At the rVV10 level, trigonal W2VTe4Se2 (P3m1, no. 156) shows a unit-cell volume (Z = 1) of 228.6 Å³.
At the PBEsol level, Pb2HfTiO6 (P4/mmm) shows a conventional cell volume of 130.5 Å³ and a number of atoms in the cell of 10.